sodium germanide [P2$_{1}$/c]
functional: r²SCAN
energy above hull: 0.0 meV/atom
cohesive energy: 2.69 eV/atom
density: 3.16 g/cm³
observed: density 3.09 g/cm³ (monoclinic)

LiBaNpN$_{3}$ [Cmcm]
functional: r²SCAN
energy above hull: 0.0 meV/atom
cohesive energy: 4.91 eV/atom
density: 7.91 g/cm³
formation energy with spin-orbit coupling: -1.227 eV/atom

C$_{13}$H$_{10}$ClNO$_{3}$S [P$\bar{1}$]
functional: r2SCAN+rVV10
energy above hull: 286 meV/atom
cohesive energy: 5.06 eV/atom
density: 1.65 g/cm³

BaSn2O3 [C2/c]
functional: r²SCAN
energy above hull: 83 meV/atom
cohesive energy: 4.82 eV/atom
density: 5.59 g/cm³
formation energy with spin-orbit coupling: -1.963 eV/atom